DFT results

Calculations on InAl7 (P4/mmm) with PET-OMat-S (machine-learned potential) yield a unit cell volume (8 atoms) of 143.3 Å³.
With DFT-r2SCAN, we obtain for LaPd₆Sb₄ (P6̄m2) a unit cell volume of 218.2 Å³, a number of atoms in the cell of 11 and a volume per atom of 19.84 Å³.
With DFT-r2SCAN, we obtain for BiSZn (Pnma) a unit cell volume (12 atoms) of 330.4 Å³.
Calculations on NbOI3 (C2) with rev-vdW-DF2 yield a unit cell volume of 619.6 Å³ and a number of formula units Z of 4.
With DFT-PBEsol, we obtain for MoN (P63/mmc) a unit cell volume (Z = 4) of 78.47 Å³.
With HSEsol, we obtain for Cs6Pb5InBr18 (P-1) a unit cell volume of 2332 Å³ and a number of atoms in the cell of 60.
With MACE-MPA-0 (machine-learned potential), we obtain for IPtSr₂ (P2₁/m) a unit cell volume (8 atoms) of 269.4 Å³.
With DFT-PBEsol, we obtain for ordered Sn₀.₁₂₅Si₀.₈₇₅ (Pm) a unit cell volume (8 atoms) of 172.7 Å³ and a volume per atom of 21.59 Å³.